Calculated properties

Compound; Space group; Case; Functional; Largest single-site spin moment (m_max) [Bohr magnetons]
vanadium trichloride (VCl3); -; atomically thin sheet, on the lattice of TiCl3; PBEsol; 1.774
Ba3Ti2MnO9; P63/mmc; -; r²SCAN; 2.870
Ca4SmB3O10; Cm, #8; -; SCAN+rVV10; 4.925
BaRhBiO6; P-31c, #163; -; BEEF-vdW; 1.003